Computed values

We ran r2SCAN+rVV10 on trigonal Y$_{3}$TeI$_{7}$ in P3m1 and found that its monolayer strain on release from the crystal is 0.3 %, its interlayer spacing in the crystal is 6.91 angstrom and its shortest interatomic distance between layers is 4.19 angstrom.